DFT results

r²SCAN predicts that Er3BeCrS7 [P63] has a constant-volume heat capacity at 50 K of 64 J/(mol K), a constant-volume heat capacity at 100 K of 146 J/(mol K), a constant-volume heat capacity at 200 K of 233 J/(mol K), a constant-volume heat capacity at 298 K of 265 J/(mol K), a constant-volume heat capacity at 600 K of 289 J/(mol K) and a constant-volume heat capacity at 1000 K of 295 J/(mol K).
r²SCAN predicts that V₆MnAl [Pm3̄] has an energy above the hull (EAH) of 54 meV/atom, a cohesive energy of 4.50 eV atom⁻¹, a DOS(EF) of 0.49 per eV per atom, a Sommerfeld constant without mass enhancement of 9.20 mJ/(mol K²) and a density of 6.04 g/cm³.
r²SCAN predicts that ordered Rh₂ZnSn₀.₅Si₀.₅ [P4/mmm] has an energy above the hull (EAH) of 38 meV/atom, a cohesive energy of 4.69 eV atom⁻¹, a DOS(EF) of 0.27 per eV per atom, a Sommerfeld constant without mass enhancement of 2.56 mJ/(mol K²), a density of 10.3 g/cm³ and a SOC-corrected formation energy of -0.602 eV atom⁻¹.
r²SCAN predicts that MnAu₆Zn₂ [C2/m] has an energy above the hull (EAH) of 58 meV/atom, a cohesive energy of 3.13 eV atom⁻¹, a DOS(EF) of 0.26 per eV per atom, a Sommerfeld constant without mass enhancement of 5.58 mJ/(mol K²), a density of 14.99 g/cm³ and a SOC-corrected formation energy of -0.166 eV atom⁻¹.
r²SCAN predicts that cubanite (CuFe2S3) [Pnma] has a 50 K vibrational entropy of 18.6 J/(mol K), a 100 K vibrational entropy of 56.4 J/(mol K), a 200 K vibrational entropy of 124.2 J/(mol K), a 298 K vibrational entropy of 175.2 J/(mol K), a 600 K vibrational entropy of 273.6 J/(mol K) and a 1000 K vibrational entropy of 348.6 J/(mol K). As measured, it has a standard entropy of 205 J/(mol K) (cubanite, 298 K).
r²SCAN predicts that SrNi₅P₂ [Immm] has an energy above the hull (EAH) of 44 meV/atom, a cohesive energy of 4.55 eV atom⁻¹, a DOS(EF) of 0.67 per eV per atom, a Sommerfeld constant without mass enhancement of 12.56 mJ/(mol K²) and a density of 6.77 g/cm³.
r²SCAN predicts that YSc₂B₆ [P6/mmm] has an energy above the hull (EAH) of 31 meV/atom, a cohesive energy of 6.26 eV atom⁻¹, a DOS(EF) of 0.29 per eV per atom, a Sommerfeld constant without mass enhancement of 6.21 mJ/(mol K²) and a density of 4.17 g/cm³.
r²SCAN predicts that MnFeIrGe [Pmn21] has an energy above the hull (EAH) of 128 meV/atom, a cohesive energy of 4.92 eV atom⁻¹, a DOS(EF) of 0.50 per eV per atom, a Sommerfeld constant without mass enhancement of 4.76 mJ/(mol K²), a density of 11.76 g/cm³ and a SOC-corrected formation energy of -0.186 eV atom⁻¹.
r²SCAN predicts that monoclinic double perovskite Ba₂NdNbO₆ [C2/m] has a 50 K vibrational entropy of 32 J/(mol K), a 100 K vibrational entropy of 92 J/(mol K), a 200 K vibrational entropy of 197 J/(mol K), a 298 K vibrational entropy of 275 J/(mol K), a 600 K vibrational entropy of 434 J/(mol K) and a 1000 K vibrational entropy of 557 J/(mol K).
r²SCAN gives PtAu2Zn [P4/mmm] an energy above the hull (EAH) of 60 meV/atom, a cohesive energy of 3.76 eV atom⁻¹, a DOS(EF) of 0.17 per eV per atom, a Sommerfeld constant without mass enhancement of 1.56 mJ/(mol K²), a density of 17.1 g/cm³ and a SOC-corrected formation energy of -0.255 eV atom⁻¹.
r²SCAN predicts that Cu₃VO₆ [Cmc2₁] has a constant-volume heat capacity at 50 K of 38 J/(mol K), a constant-volume heat capacity at 100 K of 84 J/(mol K), a constant-volume heat capacity at 200 K of 150 J/(mol K), a constant-volume heat capacity at 298 K of 187 J/(mol K), a constant-volume heat capacity at 600 K of 229 J/(mol K) and a constant-volume heat capacity at 1000 K of 241 J/(mol K).
r²SCAN gives SrNi₂GeAs [I4mm] an energy above the hull (EAH) of 38 meV/atom, a cohesive energy of 4.21 eV atom⁻¹, a DOS(EF) of 0.62 per eV per atom, a Sommerfeld constant without mass enhancement of 7.35 mJ/(mol K²) and a density of 6.61 g/cm³.
r²SCAN predicts that TiNi [P3̄] has an energy above the hull (EAH) of 34 meV/atom, a DOS(EF) of 0.70 per eV per atom, a Sommerfeld constant without mass enhancement of 3.28 mJ/(mol K²) and a density of 6.64 g/cm³. In the lab, TiNi (high-temperature phase, Pm-3m) shows a density of 6.45 g/cm³ (Nitinol, near-equiatomic).
GGA-PBEsol gives Sc₂RuCo [Fm3̄m] a wavenumber of the lowest-lying optical phonon at the Brillouin zone centre (negative if imaginary) of 172.2 cm⁻¹, a mean coefficient of linear thermal expansion at T = 300 K of 9.324 ×10⁻⁶ K⁻¹, a Gruneisen gamma at 300 K of 1.576, a heat capacity Cp at 300 K of 95.56 J/(mol K) and a S(298.15 K) of 119.28 J/(mol K).
PBEsol+DMFT gives MgNi₅ [Cmmm] a Sommerfeld coefficient of 70.08 mJ/(mol K²).
r²SCAN predicts that MnPdAl₂ [P4/mmm] has an energy above the hull (EAH) of 52 meV/atom, a cohesive energy of 4.20 eV atom⁻¹, a DOS(EF) of 0.41 per eV per atom, a Sommerfeld constant without mass enhancement of 3.84 mJ/(mol K²) and a density of 6.32 g/cm³.
r²SCAN predicts that Heusler Ru₂TiGa [Fm3̄m] has an energy above the hull (EAH) of 0.0 meV/atom, a cohesive energy of 5.71 eV atom⁻¹, a DOS(EF) of 0.79 per eV per atom, a Sommerfeld constant without mass enhancement of 7.48 mJ/(mol K²) and a density of 9.54 g/cm³.
PBEsol+DMFT predicts that HfNi₂As₂(112̄0) surface [P3̄m1] (t_film = 7.9 Å) has a Sommerfeld coefficient of 9.475 mJ/(mol K²).
r²SCAN predicts that Ag₂O₃ [Fdd2] has a wavenumber of the lowest-lying optical phonon at the Brillouin zone centre (negative if imaginary) of 107.2 cm⁻¹, a mean coefficient of linear thermal expansion at T = 300 K of 6.477 ×10⁻⁶ K⁻¹, a Gruneisen gamma at 300 K of 0.637, a heat capacity Cp at 300 K of 97.80 J/(mol K) and a S(298.15 K) of 103.80 J/(mol K).
r²SCAN gives V₃Rh₇ [C2/m] an energy above the hull (EAH) of 24 meV/atom, a cohesive energy of 5.61 eV atom⁻¹, a DOS(EF) of 0.74 per eV per atom, a Sommerfeld constant without mass enhancement of 17.5 mJ/(mol K²) and a density of 10.76 g/cm³.
r²SCAN predicts that Ba₈RhAu₂Sb [P2/m] has an energy above the hull (EAH) of 70 meV/atom, a cohesive energy of 3.16 eV atom⁻¹, a DOS(EF) of 0.60 per eV per atom, a Sommerfeld constant without mass enhancement of 17.2 mJ/(mol K²), a density of 4.85 g/cm³ and a SOC-corrected formation energy of -0.562 eV atom⁻¹.
r2SCAN+U predicts that Sr₃CoIrO₆ [C2/c] has a constant-volume heat capacity at 50 K of 45 J/(mol K), a constant-volume heat capacity at 100 K of 114 J/(mol K), a constant-volume heat capacity at 200 K of 194 J/(mol K), a constant-volume heat capacity at 298 K of 229 J/(mol K), a constant-volume heat capacity at 600 K of 261 J/(mol K) and a constant-volume heat capacity at 1000 K of 270 J/(mol K).
PBEsol+DMFT predicts that AlTiPt₆ [P4/mmm] has a Sommerfeld coefficient of 9.752 mJ/(mol K²).
PBEsol+DMFT gives YTiAu₂Ge₂ [P3m1] a Sommerfeld coefficient of 23.376 mJ/(mol K²).